DFT results

At the DFT-r2SCAN level, hexagonal molybdenum gallium carbide Mo$_{3}$GaC$_{2}$ [#194] shows a conventional cell volume of 148.4 Å³ and a number of atoms in the cell of 12.
At the DFT-HSE06 level, CaSn2Te3 [Immm] shows a conventional cell volume (Z = 2) of 390.5 Å³ and a volume per atom of 32.54 Å³.
According to B3LYP, orthorhombic strontium bismuth oxide Sr$_{2}$Bi$_{2}$O$_{5}$ [#62] has a conventional cell volume (Z = 4) of 729.4 Å³.
According to r²SCAN+U, rhombohedral rhodium molybdenum oxide Rh$_{2}$Mo$_{3}$O$_{12}$ [#148] has a conventional cell volume (hexagonal axes) of 1714 Å³, a number of atoms in the cell of 102 and a volume per atom of 16.80 Å³.
At the DFT-r2SCAN level, CaMgZnAl [F-43m] shows a conventional cell volume (16 atoms) of 337.6 Å³.
According to r²SCAN+SOC, SrAlAuS3 [Cmcm] has a conventional cell volume (24 atoms) of 528.8 Å³.
According to DFT-r2SCAN, orthorhombic Mg-Zn-In compound Mg$_{2}$ZnIn [#47] has a conventional cell volume (4 atoms) of 80.44 Å³ and a volume per atom of 20.11 Å³.
At the DFT-PBE level, monoclinic AgAlB$_{4}$C$_{4}$ [#10] shows a conventional cell volume of 96.87 Å³, a number of formula units Z of 1 and a volume per atom of 9.687 Å³.
At the DFT-HSE06 level, chalcopyrite TlCuS$_{2}$ [#122] shows a conventional cell volume of 357.6 Å³ and a number of formula units Z of 4.
At the CHGNet 0.3.0 (machine-learned potential) level, rhombohedral Li-Co-Zn-In compound Li$_{4}$CoZnIn$_{2}$ [#160] shows a conventional cell volume (hexagonal axes, Z = 3) of 377.2 Å³.
At the SevenNet-l3i5 (machine-learned potential) level, Y6AsBi3Sb2 [C2] shows a conventional cell volume of 721.8 Å³ and a number of atoms in the cell of 24.
At the DFT-r2SCAN level, rhombohedral NaLiTlMgSbSe$_{4}$ [#160] shows a conventional cell volume (hexagonal axes, 27 atoms) of 687.1 Å³ and a volume per atom of 25.45 Å³.
At the DFT-PBEsol level, hexagonal dysprosium nickel telluride Dy$_{2}$Ni$_{2}$Te [#187] shows a conventional cell volume (5 atoms) of 108.6 Å³ and a volume per atom of 21.71 Å³.
At the DFT-PBEsol level, WCo3 [Pm-3m] shows a conventional cell volume of 44.71 Å³ and a number of formula units Z of 1.
According to WC, Rh [Fm-3m] has a conventional cell volume (4 atoms) of 54.59 Å³.
According to r²SCAN+rVV10, wurtzite ZnSe [P63mc] has a conventional cell volume of 89.97 Å³, a number of atoms in the cell of 4 and a volume per atom of 22.49 Å³.
At the DFT-r2SCAN level, MgDy2S3 [P-3m1] shows a conventional cell volume of 124.5 Å³ and a number of formula units Z of 1.
According to r²SCAN+rVV10, trigonal titanium molybdenum aluminum carbide TiMo$_{5}$Al$_{2}$C$_{4}$ [#156] has a conventional cell volume (Z = 1) of 147.9 Å³.
At the DFT-PBEsol level, hexagonal zirconium cobalt selenide Zr$_{6}$CoSe$_{2}$ [#189] shows a conventional cell volume of 168.6 Å³, a number of formula units Z of 1 and a volume per atom of 18.73 Å³.
At the PBE+D3 level, Li [Fm-3m] shows a conventional cell volume of 75.41 Å³ and a number of atoms in the cell of 4.
At the MACE-MPA-0+D3(BJ) (machine-learned potential) level, LiNaO [P4/nmm] shows a conventional cell volume of 58.55 Å³ and a number of atoms in the cell of 6.
According to DFT-HSE06, trigonal Au-Ag-Pd-In compound Au$_{3}$Ag$_{4}$Pd$_{2}$In$_{3}$ [#156] has a conventional cell volume of 222.6 Å³, a number of formula units Z of 1 and a volume per atom of 18.55 Å³.
According to vdW-DF2, monoclinic potassium tin sulfide K$_{2}$Sn$_{2}$S$_{5}$ [#15] has a conventional cell volume of 1040 Å³ and a number of formula units Z of 4.
According to DFT-r2SCAN, tetragonal strontium tin telluride SrSnTe$_{2}$ [#123] has a conventional cell volume (Z = 1) of 141.2 Å³.